Simulation summary

When half-Heusler SnPdTi [F-43m] is calculated with phonons at Γ and the response to a field (r²SCAN), the relative permittivity εr (static, AMSET input) is 27.3 and the effective polar optical phonon energy is 30 meV.

We ran phonons at Γ and the response to a field (r²SCAN+rVV10) on BiSb3S6 [P21/m] and found that its relative permittivity εr (static, AMSET input) is 95.1 and its effective polar optical phonon energy is 25 meV.

We ran phonons at Γ and the response to a field (r²SCAN+rVV10) on Nb3Sb2Te5 [I-43m] (temperature: 600, bands: hse06, carriers: holes, doping: 19) and found that its relative permittivity εr (static, AMSET input) is 24.1 and its effective polar optical phonon energy is 22 meV.

We ran phonons at Γ and the response to a field (r²SCAN+rVV10) on ordered Mg0.25Hg0.75S [P-43m] and found that its relative permittivity εr (static, AMSET input) is 16.7 and its effective polar optical phonon energy is 21 meV.